Computed values

Formula	Space group	Theory	Result	measured
orthorhombic SrPdS2	No. 63	r2SCAN	c-axis hole effective mass 0.67 m0; mh* along b 17 m0; hole mass along the a-axis 32 m0	-
orthorhombic rubidium peroxide (Rb2O2)	No. 64	r2SCAN	formation energy relative to the convex hull 0.0 meV atom⁻¹; cohesive energy (E_coh) 2.92 eV per atom; mass density 3.82 g/cm³	Rb2O2 (Immm): density = 3.65 g/cm³ (273 K)